Calculations on monoclinic CsKHfSe3 (C2/c, no. 15) with r2SCAN+rVV10 yield a volume of the unit cell (Z = 4) of 817.2 Å³. Calculations on monoclinic Mg3Se2S (Pm, no. 6) with MS1 yield a volume of the unit cell (Z = 2) of 303.0 Å³. Calculations on Bi2O2(TeO3) (C2/c) with r2SCAN+rVV10 yield a volume of the unit cell of 2075 Å³ and a number of atoms in the cell of 128. Calculations on monoclinic Ge8Se2TeS5 (Cm, no. 8) with rVV10 yield a volume of the unit cell of 775.5 Å³, a number of formula units Z of 2 and a volume per atom of 24.23 Å³. With PBE, we obtain for hexagonal Ru2B3 (P63/mmc, no. 194) a volume of the unit cell of 94.49 Å³, a number of atoms in the cell of 10 and a volume per atom of 9.449 Å³. Calculations on trigonal B2AsSb (P3m1, no. 156) with r2SCAN yield a volume of the unit cell of 63.69 Å³ and a number of atoms in the cell of 4. With SevenNet-l3i5 (machine-learned potential), we obtain for CSiO4 (Cmmm) a volume of the unit cell (12 atoms) of 91.30 Å³. Calculations on monoclinic BaMgPO4F (C2/c, no. 15) with TM yield a volume of the unit cell of 422.0 Å³ and a number of formula units Z of 4. Calculations on rhombohedral Zn4Hf3ZrO12 (R3, no. 146) with PBEsol yield a volume of the unit cell (hexagonal axes) of 688.1 Å³ and a number of atoms in the cell of 60. Calculations on monoclinic LaBiSe3 (P21/m, no. 11) with r2SCAN+rVV10 yield a volume of the unit cell (Z = 2) of 292.4 Å³ and a volume per atom of 29.24 Å³. With PBE, we obtain for monoclinic CSi2 (Cm, no. 8) a volume of the unit cell (24 atoms) of 310.7 Å³ and a volume per atom of 12.95 Å³. With r2SCAN, we obtain for trigonal Li2Mg4Zn3 (P-3m1, no. 164) a volume of the unit cell of 153.5 Å³ and a number of formula units Z of 1.